DFT results

Crystal	Symmetry	Method	Remark	Result
SnVS4	P2/m, No. 10	HSE06+D3(BJ)	doubtful: the cell isn't fully relaxed	unit-cell volume (Z = 1) 116.9 Å³; volume per atom 19.49 Å³
TiWNb3Ru5	Pm, No. 6	SevenNet-l3i5 (machine-learned potential)	-	unit-cell volume 157.7 Å³; number of atoms in the cell 10; volume per atom 15.77 Å³
Cs2CdSn3Se8	P2_12_12_1, No. 19	PBE+D3	-	unit-cell volume (56 atoms) 1858 Å³
RbMnClF4	P4/mmm, No. 123	r2SCAN+U	-	unit cell volume (7 atoms) 133.4 Å³
Li3Mn4N4	I-42m	r²SCAN	-	unit cell volume (Z = 2) 222.0 Å³
NiPtSi2	Pmn2_1, No. 31	BEEF-vdW	-	unit cell volume 111.6 Å³; number of atoms in the cell 8
Ag3WO3F3	R3, No. 146	r²SCAN	-	conventional cell volume (hexagonal axes, 30 atoms) 420.6 Å³
MgInAsSe	R3m, No. 160	r²SCAN	-	conventional cell volume (hexagonal axes) 331.8 Å³; number of formula units Z 3